Simulation summary

formula; symmetry; functional; result
rutile TiO2; P42/mnm; MACE-MPA-0 (machine-learned potential); unit cell volume (Z = 2) 64.08 Å³
AgH2OCl; Pmma; r2SCAN; "unit cell volume (10 atoms) 138.5 Å³; volume per atom 13.85 Å³"
RbZn13; Fm-3c; r2SCAN; "unit cell volume (112 atoms) 1820 Å³; volume per atom 16.25 Å³"
double perovskite Ca2FeOsO6; -; r2SCAN; "unit cell volume 227.8 Å³; number of atoms in the cell 20"
Pb2MnZnO2SeS; P3m1; HSE06; "unit cell volume 331.5 Å³; number of atoms in the cell 16"
Cd4SSeTe2; Cmmm; vdW-DF-cx; unit cell volume (16 atoms) 395.4 Å³
Ca2Ta2NiPd11; I4/mmm; N12; "unit cell volume 502.4 Å³; number of formula units Z 2"
ScTaCoSi2; C2/m; r2SCAN; "unit cell volume 294.0 Å³; number of formula units Z 4"
TlSrPb3V3O12; P-1; r2SCAN; unit cell volume (Z = 2) 680.0 Å³
Ba2MnB2O6; R-3m; PBE+U; "unit cell volume (hexagonal axes) 440.2 Å³; number of atoms in the cell 33"
CsC2N3 (cesium dicyanamide); P1; r²SCAN+rVV10; "unit cell volume 284.2 Å³; number of formula units Z 3"
CuS2; R-3m; r2SCAN; "unit cell volume (hexagonal axes) 154.5 Å³; number of formula units Z 3; volume per atom 17.16 Å³"
Ta2NbRu; P4/mmm; r2SCAN; "unit cell volume (Z = 1) 66.56 Å³; volume per atom 16.64 Å³"
Li2ZnPb; F-43m; r2SCAN; "unit cell volume 289.1 Å³; number of formula units Z 4"
KAg3ZrSe4; P-43m; r2SCAN; unit cell volume (Z = 1) 273.1 Å³
Cu3PO4 (copper(I) phosphate); P-43n; r²SCAN+U; "unit cell volume 173.6 Å³; number of formula units Z 2"
Ru3AuAl4; Pmmm; PET-MAD-S 1.6 (machine-learned potential); "unit cell volume 110.1 Å³; number of atoms in the cell 8"
Sc3Te4; I4/mmm; r2SCAN; unit cell volume (Z = 2) 397.9 Å³
K3RbCl4; Cmmm; r2SCAN; "unit cell volume 518.8 Å³; number of formula units Z 2"
Ta12Cu3Ni; I4/mmm; PBEsol; "unit cell volume 516.3 Å³; number of formula units Z 2; volume per atom 16.13 Å³"
Al3InGa2Se4S2; Cm; PBE+D3(BJ); "unit cell volume 582.7 Å³; number of formula units Z 2"
TaTiMo10; P-1; HSE12s; unit cell volume (12 atoms) 186.1 Å³
TlTbTe2; R-3m; r²SCAN+rVV10; "unit cell volume (hexagonal axes) 412.1 Å³; number of atoms in the cell 12"
CoAsO4; C2/m; rVV10; "unit cell volume 128.3 Å³; number of formula units Z 2"